Formula	Symmetry	Case	Theory	Remark	Result
Pd2MgY	Fm-3m	-	r2SCAN meta-GGA	-	interband ε2 at 3 eV 5.1; interband ε2 at 5 eV 5.1
Zn2RhSr6	P2_1/c	-	r2SCAN meta-GGA	-	net magnetization 0.015 T; spin polarization at the Fermi level -8 %
GaInSeS	P3m1	-	r2SCAN+rVV10	-	shear modulus of elasticity 17.2 GPa; E-modulus 43.3 GPa; Poisson ratio 0.26; theoretical density 4.84 g/cm³; incompressibility K 25.4 GPa; elastic anisotropy (universal index) 2.9
CaPtO3	Cmcm	-	vdW-DF3-opt2	-	calculated minimum direct energy gap 1.33 eV
Cr5HgSe8	C2/m	-	r2SCAN meta-GGA	-	volume per atom 21.5 Å3/atom
CrHfSbO6	P42nm	-	r2SCAN+U	-	theoretical density 7.24 g/cm³; E_hull (compound itself excluded from the hull) 29 meV/atom
C36H34N2NiO6	P-1	-	r2SCAN+rVV10	-	300 K effective density of valence-band states NV 5.1e+20 cm⁻³; energy offset ΔE to the next same-spin valence band 0.00 eV; energy separation between the spin-up and spin-down valence-band maxima 0.00 eV
Sn(BF4)F	Cc	-	r2SCAN + SOC	-	spin-splitting energy ΔE (VB) 0.00 meV; energy separation of the spin-split conduction bands 16 meV
NpSc3S6	P2_1/m	-	r2SCAN meta-GGA	-	average Sc Bader charge 1.88 e; average Np Bader charge 1.88 e; average S Bader charge -1.25 e
MoTiC	R3m	chromium-for-molybdenum substitution (site 2 of 2), substituted fraction x = 1/8	DFT (PBEsol)	-	density of states within about 0.4 eV of the Fermi energy 0.752 states/eV per atom
InMgSb	Pnma	-	r2SCAN+rVV10	-	per-axis rms displacement of Mg atoms from equilibrium at 298 K 0.143 Å; per-axis rms displacement of In atoms from equilibrium at 298 K 0.173 Å; per-axis rms displacement of Sb atoms from equilibrium at 298 K 0.127 Å
RhTa4Zr4	I4/mmm	-	DFT-LDA	doubtful: it includes the strain energy of another functional's geometry	ΔE_mix vs. I4/mmm Zr8Rh and I4/mmm Ta8Rh 165.8 meV/atom
CsCdInBr4	P21/m	-	r2SCAN+rVV10	-	Vzz at the In nucleus -5.19 ×10²¹ V/m²; asymmetry parameter η of the In EFG tensor 0.34; magnitude of e²qQ/h at the In site 96.8 MHz; maximum indium nuclear quadrupole resonance (NQR) frequency 16.0 MHz
AlNb6Ti	R-3m	(32-51) surface plane	DFT (PBEsol)	-	surface energy γ 2.45 J/m^2
TiTaN2	P63/mmc	start: r²SCAN	G0W0@r2SCAN	-	G0W0 electron lifetime at 2 eV 1.9 fs; G0W0 electron inelastic mean free path at 2 eV 0.5 nm; G0W0 hole lifetime at 2 eV 7.6 fs; hole λ_inel (2 eV, G₀W₀) 3.6 nm; G0W0 electron inelastic mean free path at 5 eV 0.5 nm
SbS2O8	P-3m1	-	r2SCAN+rVV10	-	magnitude of e²qQ/h at the S site 9.25 MHz; maximum sulfur nuclear quadrupole resonance (NQR) frequency 4.63 MHz